DFT results

Crystal; Symmetry; System; Method; Result
VFe₂Cu; I4̄m2, no. 119; -; PBEsol+DMFT; coefficient of the T-linear term in the electronic heat capacity 83.28 mJ/(mol K²)
La2Al3; Cmce; -; r²SCAN; "ΔE_hull 40 meV per atom; energy of cohesion 4.20 eV/atom; density of states at the Fermi level 0.69 per eV per atom; bare electronic specific heat coefficient γ 8.10 mJ/(mol K²); D_calc 4.64 g/cm^3"
MgFe₂SnO₆; R3, no. 146; -; r²SCAN+U; "vibrational entropy at 50 K 6 J/(mol K); vibrational entropy at 100 K 30 J/(mol K); vibrational entropy at 200 K 100 J/(mol K); vibrational entropy at 298 K 167 J/(mol K); vibrational entropy at 600 K 316 J/(mol K); vibrational entropy at 1000 K 437 J/(mol K)"
SrMgAg; Pnma, no. 62; -; r²SCAN; "ΔE_hull 0.0 meV per atom; energy of cohesion 2.36 eV/atom; density of states at the Fermi level 0.57 per eV per atom; bare electronic specific heat coefficient γ 4.05 mJ/(mol K²); D_calc 4.37 g/cm^3"
W₆AlGe; Pm3̄, no. 200; -; r²SCAN; "ΔE_hull 67 meV per atom; energy of cohesion 6.88 eV/atom; density of states at the Fermi level 0.44 per eV per atom; bare electronic specific heat coefficient γ 8.32 mJ/(mol K²); D_calc 16.3 g/cm^3; ΔH_f (incl. SOC) 0.047 eV/atom"
MgMnPd₆; P4/mmm, no. 123; -; r²SCAN; "ΔE_hull 5 meV per atom; energy of cohesion 4.11 eV/atom; density of states at the Fermi level 0.85 per eV per atom; bare electronic specific heat coefficient γ 16.08 mJ/(mol K²); D_calc 9.92 g/cm^3"
Ti₂Rh₆B; Fm3̄m, no. 225; -; r²SCAN; "ΔE_hull 0.0 meV per atom; energy of cohesion 6.09 eV/atom; density of states at the Fermi level 0.56 per eV per atom; bare electronic specific heat coefficient γ 11.79 mJ/(mol K²); D_calc 10 g/cm^3"
LaPuN₂; R3̄m, no. 166; -; r²SCAN; "energy of cohesion 5.73 eV/atom; density of states at the Fermi level 0.44 per eV per atom; bare electronic specific heat coefficient γ 4.16 mJ/(mol K²); D_calc 10.28 g/cm^3; ΔH_f (incl. SOC) -1.575 eV/atom"
Ti₄Ni₂In₅; P2/m, no. 10; -; r²SCAN; "ΔE_hull 19 meV per atom; energy of cohesion 3.96 eV/atom; density of states at the Fermi level 0.37 per eV per atom; bare electronic specific heat coefficient γ 9.7 mJ/(mol K²); D_calc 7.40 g/cm^3"
Be2Sn2As3P; C2; -; r²SCAN; "vibrational entropy at 50 K 21.6 J/(mol K); vibrational entropy at 100 K 68.8 J/(mol K); vibrational entropy at 200 K 153.6 J/(mol K); vibrational entropy at 298 K 217.6 J/(mol K); vibrational entropy at 600 K 345.6 J/(mol K); vibrational entropy at 1000 K 444.8 J/(mol K)"
Na₆Au₂Ga; R3̄m, no. 166; -; r²SCAN; "ΔE_hull 22 meV per atom; energy of cohesion 2.00 eV/atom; density of states at the Fermi level 0.43 per eV per atom; bare electronic specific heat coefficient γ 9.18 mJ/(mol K²); D_calc 4.42 g/cm^3; ΔH_f (incl. SOC) -0.207 eV/atom"
IrCo(101̄1) surface; P3̄m1, no. 164; 4.4 Å film; PBEsol+DMFT; coefficient of the T-linear term in the electronic heat capacity 38.14 mJ/(mol K²)